Calculated properties

Within r2SCAN meta-GGA, Gd2O14S2Te2Zn in P-1 is found to have a C44 of 36.8 GPa, a C55 of 37.4 GPa, a C66 of 23.7 GPa, a C14 of 9.1 GPa, a C15 of -10.1 GPa and a C16 of 16.8 GPa.
Within r2SCAN shifted to the HSE06 gap, B3F12La in P63/m is found to have a direct-transition absorption onset at α = 1 × 10⁴ cm⁻¹ of 9.31 eV, a calculated absorption onset energy minus bandgap of 0.04 eV, a direct-transition absorption onset at α = 10 × 10⁴ cm⁻¹ of 9.38 eV, a direct-transition absorption coefficient α(589 nm) of 0.00 per μm and an ideal solar cell efficiency for a 0.5 μm thick absorber with direct absorption only of 0.0 %.
Ti6ZnIn in Pm-3 was studied in r2SCAN meta-GGA, where its enthalpy of formation equals -0.14 eV atom⁻¹.
Ba2BiAlSe5 in Cmc21 was studied in r2SCAN+rVV10 (remark: without LO-TO splitting), where its highest Γ-point phonon frequency equals 396 cm-1.
Within r2SCAN meta-GGA, PdRh2Si in P4/mmm is found to have a bandwidth of hyperbolic dispersion of 0.00 eV and a mean imaginary part of the interband dielectric function from 800 to 2500 nm of 36.
Within r2SCAN+U, AlFeNa2O12Si4 in C2 is found to have a net spin moment of 0.00 Bohr magnetons per atom.
Within HSE06 hybrid DFT, Al in place of Ge or Si at the interface of PtSi(110) on Si0.5Ge0.5(111) (1.25×10¹⁴ per cm²) (remark: the Fermi level reaches a band edge; an idealized interface; the same calculation in r2SCAN failed its lab check) is found to have an electron injection barrier at the contact of 0.97 eV and a valence-band Schottky barrier of -0.05 eV.
Pm-3m BaZrO3(100) on P42/mnm TiO2(100) was studied in r2SCAN+rVV10, where its separation work equals 1.21 J/m2, its shortest film–substrate distance equals 1.76 Å and its interface dipole barrier equals -1.55 eV.